First-principles data

We ran r²SCAN on Cs3RbAg2P2 [Pm] and found that its unit-cell volume (8 atoms) is 273.4 Å³ and its volume per atom is 34.18 Å³.
We ran PBEsol on Li2AuH5 [I4mm] and found that its unit cell volume is 146.9 Å³ and its number of formula units Z is 2.